Computed values

1. Ge1 Ti3 in P42/n: r²SCAN net magnetic moment per f.u. 0.00 μB
2. O1 Sb3 Sr6 in Cmc21: r2SCAN+rVV10 (remark: the magnetic order is undecided) net magnetic moment per f.u. 0.75 μB
3. Ge1 P1 Pd2 in Pmc21: r²SCAN net magnetic moment per f.u. 0.00 μB
4. Fe1 Ga3 in P42/mnm: r²SCAN net magnetic moment per f.u. 0.00 μB
5. Cu2MnAlTe4 in I-42m: r2SCAN+rVV10 net magnetic moment per f.u. 4.0 μB
6. Bi1 Mg1 O3 in R3: r²SCAN net magnetic moment per f.u. 0.00 μB
7. brannerite-type CuV2O6 in C2/m: r2SCAN+U+rVV10 net magnetic moment per f.u. 0.00 μB
8. Al1 Br6 Ti1 in R-3: r²SCAN (remark: another spin order may be lower) net magnetic moment per f.u. 1.00 μB
9. Se5 Sn2 Te1 V1 in P3m1: DFT-LDA (remark: another spin order may be lower) net magnetic moment per f.u. 1.21 μB
10. Ag11 Al11 Be2 Te24 in C2: HSEsol net magnetic moment per f.u. 0.00 μB
11. C15 Cs1 Nb30 O6 in P-31m: r²SCAN net magnetic moment per f.u. 0.00 μB
12. Au1 Fe1 O2 in P63/mmc: r2SCAN+U net magnetic moment per f.u. 0.00 μB
13. Mg2 Sr1 Y3 in P6/mmm: GGA-PBEsol net magnetic moment per f.u. 0.00 μB
14. K2HgSnTe4 in I-42m: r²SCAN net magnetic moment per f.u. 0.00 μB
15. F3 Mn1 in P6/m: r2SCAN+U net magnetic moment per f.u. 4.0 μB
16. Na6CdGe2 in C2/m: r²SCAN net magnetic moment per f.u. 0.00 μB
17. Co1 Fe3 Mn4 Ni4 Pd4 in P2/m: HSE (remark: another spin order may be lower) net magnetic moment per f.u. 30.77 μB
18. Mg1 Mn2 Y4 Zn5 in I4mm: GGA-PBEsol (remark: another spin order may be lower) net magnetic moment per f.u. 6.38 μB
19. F5 Mg2 Na1 in Cmmm: r²SCAN net magnetic moment per f.u. 0.00 μB
20. Pb1 S3 Sn1 in P21/m: r²SCAN net magnetic moment per f.u. 0.00 μB
21. C12H16Cl2CuN4O8 in P-1: r²SCAN net magnetic moment per f.u. 0.00 μB
22. Os5 Si6 Ti5 W2 in P1: GGA-PBE net magnetic moment per f.u. 0.00 μB
23. C1 Hf1 Si1 V1 in R3m: r²SCAN (remark: another spin order may be lower) net magnetic moment per f.u. 0.87 μB
24. Mg2ZnN2 in I4/mmm: BEEF-vdW net magnetic moment per f.u. 0.00 μB